Ge5S18 (space group P2, monoclinic), (11-1) facet by r²SCAN+rVV10 => γ_surf 0.3 J m⁻²
vanadium niobium oxide VNbO4 (space group P2/c, monoclinic), (001) facet, t_film = 7.5 Å by MACE-MPA-0 (machine-learned potential) => γ_surf 1.1 J m⁻²
K2U3O8(IO3)4 (space group P-1, triclinic), (021) facet by r²SCAN => γ_surf 0.3 J m⁻²
Nb-W-Mo compound Nb6WMo5 (space group Immm, orthorhombic), (001) facet, t_film = 13.6 Å by PBEsol => γ_surf 2.9 J m⁻²
Sc2BC2F (space group Pnma, orthorhombic), (111) facet by r²SCAN (remark: perhaps lowered by a distortion) => γ_surf 1.3 J m⁻²
Pt-Pd compound Pt8Pd (space group I4/mmm, tetragonal), (110) facet, t_film = 5.9 Å by HSE06 (remark: doubtful: it includes the strain energy of another functional's geometry) => γ_surf 2.0 J m⁻²
barium zinc silicide BaZn2Si2 (space group I4/mmm, tetragonal), (100) facet, t_film = 4.4 Å by HISS+SOC (remark: doubtful: it includes the strain energy of another functional's geometry) => γ_surf 0.8 J m⁻²
Ho-Sc-Mg compound HoScMg (space group Pnma, orthorhombic), (010) facet by PBEsol => γ_surf 1.1 J m⁻²
potassium lithium lead oxide K7LiPb8O12 (space group R3, rhombohedral), (21-31) facet by r²SCAN => γ_surf 0.5 J m⁻²
niobium iron nitride Nb4Fe2N (space group Fd-3m, cubic), (111) facet by r²SCAN => γ_surf 2.5 J m⁻²
LiGaGe2Si5As2 (space group P3m1, trigonal), (10-11) facet by r²SCAN+rVV10 (remark: perhaps lowered by a distortion) => γ_surf 1.2 J m⁻²
tantalum niobium vanadium carbide Ta3Nb2VC6 (space group C2/m, monoclinic), (010) facet, t_film = 14.0 Å by BEEF-vdW (remark: doubtful: it includes the strain energy of another functional's geometry) => γ_surf 3.3 J m⁻²
Ru-Ni-Ga compound RuNi2Ga3 (space group P4/mmm, tetragonal), (101) facet, t_film = 8.4 Å by MACE-MPA-0 (machine-learned potential) => γ_surf 1.7 J m⁻²
CoNi (space group P-6m2), (0001) surface by r²SCAN => γ_surf 2.3 J m⁻²
zirconium chromium silicide ZrCrSi (space group Pnma, orthorhombic), (101) facet, ZrSi-terminated, with Zr beneath by r²SCAN => γ_surf 2.1 J m⁻²
SnGeSe2 (space group Pmn2_1, orthorhombic), (031) facet by r²SCAN+rVV10 => γ_surf 0.4 J m⁻²